formula  space group  method  energy above hull [meV/atom]  states at Fermi level [per eV per atom]  unenhanced Sommerfeld coefficient [mJ/(mol K²)]  density [g/cm³]
orthorhombic ErNiGa4 intermetallic  Cmcm  DFT-r2SCAN  7  0.29  4.08  8.46